{"compound": "Ba3Cr2SbO9", "space_group": "Ama2", "method": "r2SCAN+U", "computed minimum direct energy gap [eV]": 0.21, "bandgap calculated with spin–orbit coupling (SOC) [eV]": 0.21}
{"compound": "AlCd₂CuTe₄", "space_group": "No. 121", "method": "hybrid DFT (HSE06)", "computed minimum direct energy gap [eV]": 1.84}
{"compound": "In₂AuLa₂", "space_group": "No. 12", "method": "DFT (r2SCAN)", "shear modulus G [GPa]": 26.1, "Young's modulus [GPa]": 68.5, "negative ratio of transverse to axial strain": 0.31, "density ρ [g/cm^3]": 8.17, "K [GPa]": 59.8, "universal elastic anisotropy (A_U)": 0.24}
{"compound": "Ni₆MnTa", "space_group": "No. 123", "method": "PBEsol+DMFT", "largest persistent d-electron local moment in the paramagnet [μ_B]": 3.631, "largest instantaneous d-shell moment m_inst [μ_B]": 3.768}
{"compound": "CuLa₂Si", "space_group": "No. 38", "method": "DFT (r2SCAN)", "interband imaginary permittivity ε″ at 0.5 eV": 47, "interband imaginary permittivity ε″ at 0.75 eV": 45, "interband imaginary permittivity ε″ at 1 eV": 33, "interband imaginary permittivity ε″ at 1.25 eV": 25, "interband imaginary permittivity ε″ at 1.5 eV": 21, "interband imaginary permittivity ε″ at 2 eV": 20}
{"compound": "IrRh₃Sr₂As₄", "space_group": "No. 115", "method": "DFT (r2SCAN)", "remark": "metallic, and in good metals electrons carry most of the heat", "B/G": 2.74, "longitudinal speed of sound [km/s]": 4.56, "shear-wave speed c_s [km/s]": 2.26, "mean sound velocity v_m [km/s]": 2.54, "Θ_D [K]": 284, "minimal lattice thermal conductivity (k_min) [W/m·K]": 0.72}
{"compound": "RbTl2UCl6", "space_group": "R3", "method": "r2SCAN+U shifted to the HSE06 gap", "refractive index n (λ → ∞)": 1.77, "ε_∞": 3.12, "n at 589 nm": 1.82, "static electronic birefringence": 0.015, "birefringence Δn at 589 nm": 0.016, "V-number": 17}
{"compound": "CuRh₃Mg₄", "space_group": "No. 139", "method": "hybrid DFT (HSE06)", "electronic density of states near the Fermi level (within about 0.2 eV) [states/eV per atom]": 0.241}
{"compound": "RuZr₁₆Pb₁₅O₄₈", "space_group": "No. 1", "method": "DFT (r2SCAN)", "bulk modulus K [GPa]": 110}
{"compound": "Ta₂Mg₄O₉", "space_group": "No. 176", "method": "DFT (r2SCAN)", "computed bandgap energy [eV]": 4.9}
{"compound": "a-B₀.₉Sc₀.₁O₁.₂₉N₀.₁₄ on 4H-SiC", "method": "dielectric-dependent PBE0", "remark": "a learned potential made the glass", "computed E_g (insulator) [eV]": 8.702}
{"compound": "Sr2STe", "space_group": "P4/mmm", "method": "DFT (r2SCAN)", "frequency of the lowest Γ-point optical mode (negative values denote imaginary frequencies) [cm^-1]": 54.58}
{"compound": "FePtCaSi₂", "space_group": "No. 119", "method": "PET-OMat-S (machine-learned potential)", "Voigt–Reuss–Hill shear modulus [GPa]": 73.56, "aggregate Young's modulus Y (VRH) [GPa]": 184.4, "elastic stiffness constant C11 [GPa]": 222.1, "elastic stiffness constant C12 [GPa]": 80.16, "elastic stiffness constant C13 [GPa]": 81.13, "elastic stiffness constant C33 [GPa]": 194.1}
{"compound": "W₃V/a-Al₂O₃ stack", "method": "r2SCAN with HSE06 band edges", "remark": "a learned potential made the glass; doubtful", "Φ_Bp [eV]": 4.55}
{"compound": "CeTl₂F₆", "space_group": "No. 71", "method": "DFT (r2SCAN)", "cerium 4f occupation number per atom": 0.8, "cerium 4f band centre (filled states only, valence band top at zero) [eV]": -2.28, "fluorine 2p occupation number per atom": 5.5, "fluorine 2p band centre (filled states only, valence band top at zero) [eV]": -2.72}
{"compound": "KO₈", "space_group": "No. 1", "method": "r2SCAN+rVV10", "energy separation between the spin-up and spin-down valence band maxima [eV]": 1.10, "spin splitting between the conduction band edges [eV]": 0.16}
{"compound": "MoW₂Te₆", "space_group": "No. 156", "method": "r2SCAN and r2SCAN+rVV10", "remark": "signs depend on the cell's orientation", "ionic Pockels tensor component r33^ion [pm/V]": -0.04, "ionic Pockels tensor component r22^ion [pm/V]": 0.03, "ionic Pockels tensor component r51^ion [pm/V]": 0.00, "ionic Pockels tensor component r13^ion [pm/V]": 0.00}
{"compound": "NaSmCoWO6", "space_group": "P21", "method": "r2SCAN+U", "B/G": 2.24, "longitudinal speed of sound [km/s]": 5.62, "shear-wave speed c_s [km/s]": 2.97, "mean sound velocity v_m [km/s]": 3.32, "Θ_D [K]": 435, "minimal lattice thermal conductivity (k_min) [W/m·K]": 1.2}
{"compound": "ZnCuNiSr", "space_group": "No. 160", "method": "PBEsol+DMFT", "computed bandgap energy [eV]": 0.0}
{"compound": "PdSrO₃", "space_group": "No. 12", "system": "+2% isotropic strain within the (010) plane", "method": "DFT-PBEsol", "ΔE vs. the undeformed cell [meV per atom]": 7.113, "mean biaxial stress (tension positive) [GPa]": 4.166}
{"compound": "melt-quenched amorphous silicon boron oxynitride (Si₀.₆₅B₀.₃₅O₀.₄₈₂N₀.₈₉₅)", "method": "r2SCAN+rVV10", "remark": "a learned potential made the glass", "site-averaged B Born charge [e]": 2.06, "site-averaged N Born charge [e]": -2.17, "site-averaged O Born charge [e]": -1.84, "site-averaged Si Born charge [e]": 3.25}
{"compound": "AlZn₂Ag", "space_group": "No. 166", "method": "DFT-PBEsol", "net magnetic moment μ [Bohr magnetons per atom]": 0.0}
{"compound": "Ni₃SrGe₂", "space_group": "No. 12", "method": "DFT (r2SCAN)", "real part of the dielectric constant at a wavelength of 633 nm": -5.1, "ε_2 at 633 nm": 11}
{"compound": "TiSe₂O₆", "space_group": "No. 14", "system": "Ta_Ti center, optimal growth conditions for forming the defect", "method": "r2SCAN with HSE06 band edges", "remark": "further charges may be stable", "formation energy ΔE_f with the Fermi level at the center of the bandgap [eV]": -0.30}